compound	symmetry	theory	result
CuAu$_3$Ga	P$\bar{1}$, no. 2	DFT (r2SCAN)	closest Cu–Ga contact distance 2.58 angstrom; closest Au–Ga contact distance 2.67 angstrom; closest Cu–Au contact distance 2.68 angstrom
CrPd3Au12	P4/mmm	DFT (r2SCAN)	Au–Au nearest-neighbor distance 2.87 angstrom; closest Pd–Au contact distance 2.87 angstrom; closest Cr–Au contact distance 2.88 angstrom